Computed values

β-Ga2O3 (space group C2/m), Ca on Ga's site next to Si on Ga's site by PBE0 => binding energy (positive if they attract) (Ca_Ga(0) + Si_Ga(+1) → Ca_Ga–Si_Ga(+1)) 0.35 eV, binding energy (positive if they attract) (Ca_Ga(-1) + Si_Ga(+1) → Ca_Ga–Si_Ga(0)) 0.62 eV
MoNi2Zn (space group P4/mmm) by r2SCAN (remark: metallic, and in good metals electrons carry most of the heat) => bulk over shear modulus 2.11, longitudinal sound speed 6.00 km/s, transverse sound speed 3.23 km/s, mean sound speed 3.61 km/s, Debye temperature 466 K, minimum lattice thermal conductivity 1.3 W/(m K)
tetragonal V2GaO4 (space group I41/amd, No. 141) by r2SCAN+U => interband ε2 (0.5 eV) 0.22, interband ε2 (0.75 eV) 0.10, interband ε2 (1 eV) 0.18, interband ε2 (1.25 eV) 0.30, interband ε2 (1.5 eV) 0.15, interband ε2 (2 eV) 0.03
monoclinic Pb3Si3C4Ge2 (space group Cm, No. 8) by PET-OMat-S (machine-learned potential) => bulk modulus 75 GPa